Simulation summary

Rb4ThMo4O16 (C2/c), rubidium-on-thorium antisite (Rb_Th), under the most favorable growth conditions for the defect
functional: r2SCAN with HSE06 band edges
energy of formation for net charge +1 with the electron chemical potential at the VBM: 4.25 eV
energy of formation for net charge 0 with the electron chemical potential at the VBM: 5.73 eV
energy of formation for net charge -1 with the electron chemical potential at the VBM: 7.25 eV
energy of formation for net charge -2 with the electron chemical potential at the VBM: 8.79 eV
energy of formation for net charge -3 with the electron chemical potential at the VBM: 11.06 eV

berndtite (tin(IV) sulfide) (P-3m1), uniaxial strain ε = -0.8% along [11-20]
functional: r2SCAN+D3(BJ)
E_strain: 0.610 meV per atom
uniaxial stress (+ tensile, − compressive): -1.030 GPa

YSc3In2N6 (Pm), tin atom occupying an indium lattice site (Sn_In) (site 2 of 2), site fraction 1/4
functional: LDA
computed largest eigenvalue gap in the neighborhood of the Fermi level: 1.100 eV
computed energy gap between occupied and unoccupied states: 0.000 eV

Rb2PdH6 (Fm-3m), -0.8% uniaxial strain along [110]
functional: r²SCAN
density: 3.048 g/cm3
mean distance to the closest neighbouring atom: 1.941 angstrom
min. Pd–1NN distance: 1.629 angstrom
longest Pd–neighbour distance in the first coordination sphere: 1.629 angstrom
mean transverse strain ε_trans: 0.228 %

HfVO4F (C2/m), free holes
functional: HSE06 with spin–orbit coupling
remark: The holes are so heavy that they may hop rather than move in bands, which the calculation assumes
thermopower S with 1e+18 carriers/cm³ at room temperature: 782 μV K⁻¹
thermopower S with 1e+19 carriers/cm³ at room temperature: 584 μV K⁻¹
thermopower S with 1e+20 carriers/cm³ at room temperature: 385 μV K⁻¹
thermopower S with 1e+21 carriers/cm³ at room temperature: 185 μV K⁻¹

K2Li(NH2)3 (P42/m)
functional: r²SCAN
compression modulus: 20 GPa

Rb2SrCeS4 (P2/m)
functional: r2SCAN+rVV10
average net Bader charge per Rb atom: 0.80 e
average net Bader charge per Sr atom: 1.52 e
average net Bader charge per Ce atom: 1.98 e
average net Bader charge per S atom: -1.27 e

BaSnPoO6 (P312)
functional: r²SCAN
Po–O nearest-neighbor distance: 2.05 angstrom
Sn–O nearest-neighbor distance: 2.08 angstrom
Ba–O nearest-neighbor distance: 2.72 angstrom

tetragonal Mo2N(101) contact to orthorhombic ScAlN2(100) [wurtzite (11-20)]
functional: r2SCAN+rVV10 with HSE06 band edges
remark: this method failed a lab check: a barrier's change between two metals on one substrate
barrier height Φ_Bn: 1.73 eV
barrier height Φ_Bp: 2.48 eV

TiIrGe (P63/mmc)
functional: PET-OMAD-S (machine-learned potential)
compression modulus: 192 GPa

NiMnSe2 (P-3m1)
functional: r²SCAN
average spin moment m_s per Ni site including the moments it induces: 1.54 μB
average spin moment m_s per Mn site including the moments it induces: 4.53 μB

BiTlF6 (Fm-3m), uniaxial strain ε = +1.2% along [001]
functional: r²SCAN
computed minimum direct band gap: 3.285 eV